First-principles data

AgBi4CuPt2 (space group P2/m)
functional: PBEsol
cell volume V: 182.8 Å³
number of formula units Z: 1

Mg2O6SbY (space group R3)
functional: LAK
unit cell volume (hexagonal axes): 353.4 Å³
number of formula units Z: 3